Computed values

r2SCAN meta-GGA gives yttrium titanium oxide (YTiO3) in Pm-3m a unit cell volume of 57.67 Å³ and a number of formula units Z of 1.